{"compound": "HfTaC2", "space_group": "#164", "method": "GGA-PBE", "near-Fermi-level density of states (DOS, window half-width ≈ 0.2 eV) [states/eV per atom]": 0.285, "average vF [10⁵ m/s]": 6.159}
{"compound": "ZrHfCN", "space_group": "P4/mmm", "system": "on the lattice of TiHfCN", "method": "GGA-PBE", "near-Fermi-level density of states (DOS, window half-width ≈ 0.2 eV) [states/eV per atom]": 0.212, "average vF [10⁵ m/s]": 9.030}
{"compound": "rock-salt ScSb", "space_group": "Fm-3m", "method": "GGA-PBEsol", "near-Fermi-level density of states (DOS, window half-width ≈ 0.2 eV) [states/eV per atom]": 0.183, "average vF [10⁵ m/s]": 6.912, "intraband plasma frequency ωp (isotropic average) [eV]": 3.076, "direction-averaged ρλ [10⁻¹⁶ Ω m²]": 36.56}
{"compound": "PdIn", "space_group": "Pm-3m", "method": "GGA-PBEsol", "near-Fermi-level density of states (DOS, window half-width ≈ 0.2 eV) [states/eV per atom]": 0.343, "average vF [10⁵ m/s]": 10.15, "Voigt–Reuss–Hill shear modulus [GPa]": 33.87, "Young's modulus E in the Hill approximation [GPa]": 93.95, "C11 [GPa]": 159.1, "C12 [GPa]": 128.2}
{"compound": "HfCl2", "space_group": "#225", "method": "LDA", "near-Fermi-level density of states (DOS, window half-width ≈ 0.2 eV) [states/eV per atom]": 1.268, "average vF [10⁵ m/s]": 2.073, "intraband plasma frequency ωp (isotropic average) [eV]": 3.097, "direction-averaged ρλ [10⁻¹⁶ Ω m²]": 12.01}
{"compound": "TaW2MoC4", "space_group": "#25", "method": "r²SCAN", "near-Fermi-level density of states (DOS, window half-width ≈ 0.2 eV) [states/eV per atom]": 0.339, "Voigt–Reuss–Hill shear modulus [GPa]": 238.3, "Young's modulus E in the Hill approximation [GPa]": 587.1, "Poisson's ratio from the Hill-averaged bulk and shear moduli": 0.232, "longitudinal wave speed cL in a polycrystal [km s⁻¹]": 7.112, "transverse sound velocity vt of the polycrystalline aggregate [km s⁻¹]": 4.201}
{"compound": "CuAl2", "space_group": "#164", "method": "r²SCAN", "near-Fermi-level density of states (DOS, window half-width ≈ 0.2 eV) [states/eV per atom]": 0.253, "intraband plasma frequency ωp (isotropic average) [eV]": 7.706, "free-carrier plasma energy in the ab plane [eV]": 8.427, "Drude plasma frequency for light polarized along c [eV]": 6.010, "direction-averaged ρλ [10⁻¹⁶ Ω m²]": 10.09, "basal-plane resistivity scaling figure of merit (ρ0λ) [10⁻¹⁶ Ω m²]": 8.807}
{"compound": "VSi3", "space_group": "#139", "method": "GGA-PBEsol", "near-Fermi-level density of states (DOS, window half-width ≈ 0.2 eV) [states/eV per atom]": 0.763}